First-principles data

## orthorhombic CoHoSi (Pnma)
DFT (r2SCAN) results
remark: The state that began with all its spins parallel has moments of quite other sizes, and lies 29 meV per spin above this order in r2SCAN, which is far less than in the model. So its spins don't follow the model, and none of these values can be relied on
Néel temperature TN with the 4f magnetic moments neglected: 222 K
molecular-field ordering temperature without the contribution of the 4f moments: 301 K
Weiss constant θ without 4f-electron moments: -214 K
energy span of the magnon dispersion: 358 meV
maximum magnon velocity v_max: 87 km/s